First-principles data

Formula  Space group  Functional  Result
hexagonal vanadium diboride  -  DFT-LDA  cell volume V 22.53 Å³; number of atoms in the cell 3; volume per atom 7.510 Å³
Li2Tl2HfSe4  P42/nnm  r2SCAN+rVV10  cell volume V (18 atoms) 487.4 Å³
orthorhombic cesium lead trichloride (CsPbCl3)  Amm2, orthorhombic  PET-OMat-S (machine-learned potential)  cell volume V 734.6 Å³; number of formula units Z 4; volume per atom 36.73 Å³
rhombohedral Ca4N2HI  R-3m, rhombohedral  optB88-vdW  cell volume V (hexagonal axes, 24 atoms) 466.2 Å³
Cd4S3Te  Pmn21  Stillinger-Weber (force field)  cell volume V (16 atoms) 430.4 Å³; volume per atom 26.90 Å³
cubic Ru6Ag4O19  I23, cubic  r2SCAN meta-GGA  cell volume V (Z = 2) 741.2 Å³; volume per atom 12.78 Å³
tetragonal AgNi3Al4  P-4m2, tetragonal  MACE-MPA-0 (machine-learned potential)  cell volume V (8 atoms) 108.0 Å³
hexagonal NbScN2  P63/mmc, hexagonal  r2SCAN meta-GGA  cell volume V (8 atoms) 86.32 Å³
orthorhombic AlSr3As3  Cmce, orthorhombic  PET-OMAD-S (machine-learned potential)  cell volume V (56 atoms) 1570 Å³
monoclinic Al2W3NbTa2  C2, monoclinic  PET-OMAD-S (machine-learned potential)  cell volume V 257.2 Å³; number of atoms in the cell 16
tetragonal TiRu4Ta3  I4/mmm, tetragonal  r2SCAN+rVV10+SOC  cell volume V (Z = 2) 244.3 Å³
CaSe  P63/mmc  PET-OMAD-S (machine-learned potential)  cell volume V (Z = 2) 124.1 Å³
cubic barium disilicide  -  DFT (PBEsol)  cell volume V 295.5 Å³; number of atoms in the cell 12
V6CrOsRu4  Immm  PET-OMat-S (machine-learned potential)  cell volume V (Z = 2) 321.3 Å³
monoclinic Sn3Zr6N2  C2/m, monoclinic  DFT (PBEsol)  cell volume V (Z = 2) 413.4 Å³
zinc blende indium(III) arsenide  -  AM05  cell volume V (8 atoms) 227.0 Å³; volume per atom 28.37 Å³